Calculated properties

Calculations on K6OSe2 [P-3m1] with LAK yield a CBM effective mass of 0.35 mₑ.
Calculations on Na2CoCuH6 [P-3m1] with r²SCAN yield a CBM effective mass of 0.65 mₑ.
With r2SCAN+rVV10, we obtain for RbKAgBr3 [P21/m] a CBM effective mass of 0.62 mₑ.
Calculations on Sr3Al2S6 [I4/mmm] with r²SCAN (remark: doubtful: the gap is so narrow that the bands may be inverted) yield a CBM effective mass of 0.42 mₑ.
With r²SCAN, we obtain for Pb3Ga3SbSi2O14 [P321] a CBM effective mass of 0.53 mₑ.
Calculations on Bi2CuScS5 [Cmc21] with r²SCAN yield a CBM effective mass of 0.40 mₑ.
Calculations on LaCuTeS [R-3m] with r2SCAN+rVV10 yield a CBM effective mass of 0.32 mₑ.
Calculations on Mg2PbZnSe4 [I-42m] with HISS+SOC yield a CBM effective mass of 0.88 mₑ.